Computed values

[PET-OMat-S (machine-learned potential)] cubic copper tantalum selenide (Cu3TaSe4) (space group No. 215): unit cell volume = 186.6 Å³, number of atoms in the cell = 8, volume per atom = 23.33 Å³
[rev-vdW-DF2] SnNS3 (space group R-3): unit cell volume (hexagonal axes, 30 atoms) = 596.4 Å³